Computed values

r2SCAN, harmonic predicts that rhombohedral Pt<sub>2</sub>AuPb<sub>4</sub> (R-3m) has a r2SCAN vibrational entropy at 298 K of 361.9 J/(mol K), a r2SCAN frequency of the highest-lying Γ phonon before the LO-TO correction of 136 cm-1, a largest imaginary phonon frequency (r2SCAN, given as negative, 0 if none) of 0 cm-1, a lowest zone-centre optical mode frequency calculated with r2SCAN (negative if imaginary) of 38 cm-1, an average phonon frequency (r2SCAN) of 78 cm-1 and an E<sub>ZPE</sub> (r2SCAN) of 14.6 meV atom⁻¹.
r2SCAN, harmonic gives stannite Cu2CdSnS4 (I-42m) a r2SCAN vibrational entropy at 298 K of 270.4 J/(mol K), a r2SCAN frequency of the highest-lying Γ phonon before the LO-TO correction of 346 cm-1, a largest imaginary phonon frequency (r2SCAN, given as negative, 0 if none) of 0 cm-1, a lowest zone-centre optical mode frequency calculated with r2SCAN (negative if imaginary) of 61 cm-1, an average phonon frequency (r2SCAN) of 186 cm-1 and an E<sub>ZPE</sub> (r2SCAN) of 34.5 meV atom⁻¹.
harmonic phonons (r2SCAN, with PBEsol+U's Born charges) predicts that Li2Ni19Si6O32 (R3m) has a r2SCAN vibrational entropy at 298 K of 926 J/(mol K), a r²SCAN-calculated harmonic lattice heat capacity C<sub>v</sub> at 298 K of 1068 J/(mol K), a r2SCAN frequency of the highest-lying Γ phonon before the LO-TO correction of 1007 cm-1, a largest imaginary phonon frequency (r2SCAN, given as negative, 0 if none) of 0 cm-1, a lowest zone-centre optical mode frequency calculated with r2SCAN (negative if imaginary) of 69 cm-1 and an average phonon frequency (r2SCAN) of 404 cm-1.
r2SCAN, harmonic gives FeCo4Ga (C2/m) a r2SCAN vibrational entropy at 298 K of 162.0 J/(mol K), a r2SCAN frequency of the highest-lying Γ phonon before the LO-TO correction of 297 cm-1, a largest imaginary phonon frequency (r2SCAN, given as negative, 0 if none) of 0 cm-1, a lowest zone-centre optical mode frequency calculated with r2SCAN (negative if imaginary) of 143 cm-1, an average phonon frequency (r2SCAN) of 208 cm-1 and an E<sub>ZPE</sub> (r2SCAN) of 38.7 meV atom⁻¹.
r2SCAN, harmonic gives hexagonal lithium superoxide (LiO2) (P6<sub>3</sub>/mmc) a r2SCAN vibrational entropy at 298 K of 57.6 J/(mol K), a r2SCAN frequency of the highest-lying Γ phonon before the LO-TO correction of 1283 cm-1, a largest imaginary phonon frequency (r2SCAN, given as negative, 0 if none) of 0 cm-1, a lowest zone-centre optical mode frequency calculated with r2SCAN (negative if imaginary) of 172 cm-1, an average phonon frequency (r2SCAN) of 372 cm-1 and an E<sub>ZPE</sub> (r2SCAN) of 69.2 meV atom⁻¹.
r2SCAN, harmonic gives Ni3Ge2 (R-3m) a r2SCAN vibrational entropy at 298 K of 151.0 J/(mol K), a r2SCAN frequency of the highest-lying Γ phonon before the LO-TO correction of 353 cm-1, a largest imaginary phonon frequency (r2SCAN, given as negative, 0 if none) of 0 cm-1, a lowest zone-centre optical mode frequency calculated with r2SCAN (negative if imaginary) of 89 cm-1, an average phonon frequency (r2SCAN) of 188 cm-1 and an E<sub>ZPE</sub> (r2SCAN) of 34.9 meV atom⁻¹.
r2SCAN, harmonic predicts that trigonal CaZn<sub>2</sub>F<sub>6</sub> (P-31m) has a r2SCAN vibrational entropy at 298 K of 226.8 J/(mol K), a r2SCAN frequency of the highest-lying Γ phonon before the LO-TO correction of 458 cm-1, a largest imaginary phonon frequency (r2SCAN, given as negative, 0 if none) of 0 cm-1, a lowest zone-centre optical mode frequency calculated with r2SCAN (negative if imaginary) of 104 cm-1, an average phonon frequency (r2SCAN) of 252 cm-1 and an E<sub>ZPE</sub> (r2SCAN) of 46.9 meV atom⁻¹.
r2SCAN, harmonic predicts that MnP-type nickel monogermanide (NiGe) has a r2SCAN vibrational entropy at 298 K of 60.6 J/(mol K), a r2SCAN frequency of the highest-lying Γ phonon before the LO-TO correction of 278 cm-1, a largest imaginary phonon frequency (r2SCAN, given as negative, 0 if none) of 0 cm-1, a lowest zone-centre optical mode frequency calculated with r2SCAN (negative if imaginary) of 107 cm-1, an average phonon frequency (r2SCAN) of 185 cm-1 and an E<sub>ZPE</sub> (r2SCAN) of 34.3 meV atom⁻¹.